r²SCAN gives Ca4Ir6O19 (space group I23) a mean absorption of a small sphere in water from 400 to 700 nm of 15.9 μm² per μm³.